Crystal & Space group & Method & Result \\
\hline
Rh₃Se₈/GaN(0001) stack & - & r2SCAN & interface energy 1.63 J/m² \\
Rb₃NaNp₃S₈ (rubidium sodium neptunium sulfide) & R3̄m, rhombohedral & r2SCAN+rVV10 & formation energy -1.72 eV per atom \\